r2SCAN run on Ba2Zn6In (P-3m1) finished: states at the Fermi level per eV per atom of its element (Ba 5d) = 0.69, states at the Fermi level per eV per atom of its element (Zn 3d) = 0.005, states at the Fermi level per eV per atom of its element (In 5s) = 0.050, states at the Fermi level per eV per atom of its element (In 5p) = 0.57
B3LYP run on Ba2B6O9(OH)4 (P21) finished: computed band gap = 7.26 eV
rMS-RPBEl run on Ti2In (P63/mmc) finished: formation energy = -0.17 eV per atom
r2SCAN run on LaLiCu2Ni2 (P-3m1), +2% (10-10) biaxial strain finished: density of states within about 0.2 eV of the Fermi level = 0.537 states/eV per atom, energy relative to the unstrained cell = 4.218 meV/atom, mean in-plane stress, positive in tension = 2.277 GPa
HSE06 run on Ge32Sb11Te30.2Se26.8 glass (at.%) (remark: a learned potential made the glass) finished: computed gap without tail states = 1.491 eV
r2SCAN run on SrNiGa (P4/nmm) finished: volume = 23.1 Å³ per atom
r2SCAN run on Ti3Rh4Au (R-3m) finished: interband ε2 (0.5 eV) = 59, interband ε2 (0.75 eV) = 43, interband ε2 (1 eV) = 32, interband ε2 (1.25 eV) = 28, interband ε2 (1.5 eV) = 28, interband ε2 (2 eV) = 21
r2SCAN+rVV10 run on C16H20Cu2MgN2O22 (P-1) finished: field gradient Vzz (N) = -2.28 ×10²¹ V/m², field gradient's asymmetry (N) = 0.23, quadrupole coupling size (N) = 1.13 MHz, highest NQR line (N) = 0.911 MHz, field gradient Vzz (Cu) = -11.4 ×10²¹ V/m², field gradient's asymmetry (Cu) = 0.35